## C30H30Dy2N2O16 in P-1
r2SCAN+rVV10 results
bulk modulus divided by modulus of rigidity: 2.43
longitudinal sound velocity vL: 4.23 km/s
vt: 2.18 km/s
average acoustic velocity: 2.44 km/s
Debye temperature TD: 340 K
minimum lattice thermal conductivity κ_min: 1.0 W m-1 K-1

## Sc5In4Al in P4/mmm
DFT-r2SCAN results
remark: metallic, and in good metals electrons carry most of the heat
bulk modulus divided by modulus of rigidity: 1.67
longitudinal sound velocity vL: 4.94 km/s
vt: 2.85 km/s
average acoustic velocity: 3.16 km/s
Debye temperature TD: 338 K
minimum lattice thermal conductivity κ_min: 0.76 W m-1 K-1

## SrZrN2 in R-3m
DFT-r2SCAN results
bulk modulus divided by modulus of rigidity: 1.39
longitudinal sound velocity vL: 7.35 km/s
vt: 4.45 km/s
average acoustic velocity: 4.92 km/s
Debye temperature TD: 600 K
minimum lattice thermal conductivity κ_min: 1.5 W m-1 K-1

## CaCoO₆Ru in P312
r2SCAN+U results
bulk modulus divided by modulus of rigidity: 2.31
longitudinal sound velocity vL: 6.25 km/s
vt: 3.27 km/s
average acoustic velocity: 3.66 km/s
Debye temperature TD: 478 K
minimum lattice thermal conductivity κ_min: 1.4 W m-1 K-1